Computed values

- Lu₂Co₃Si₅ in C2/c: DFT (r2SCAN) net magnetic moment 0.00 μB per atom
- ordered Zr₀.₇₅Ti₀.₂₅Mn₂ in P3m1: DFT (r2SCAN) net magnetic moment 0.00 μB per atom
- Ta₈Zn, (110)-oriented film, about 14 Å thick, with Ti for the outermost Ta: DFT (r2SCAN) net magnetic moment 0.61 μB per atom
- K₃PaPu₂Se₆ in C2/m: r2SCAN+rVV10 net magnetic moment 1.00 μB per atom